Simulation summary

compound; space group; method; result
Sc3PdCu2In3; #189; r2SCAN meta-GGA; "ε1 at 633 nm -1.3; absorptive part ε2 of the complex permittivity for 633 nm light 21"
V2WRu; #123; r2SCAN meta-GGA; bulk modulus B 268 GPa
LaSCl; #14; r²SCAN+rVV10; "c-axis electron effective mass 0.95 m_e; electron effective mass along [010] 3.2 m_e; conduction-band effective mass along the bc-plane normal 21 m_e"
Ba2SrCu2HgO6; #123; r2SCAN meta-GGA; Cu spin moment magnitude (with SOC) 0.47 μ_B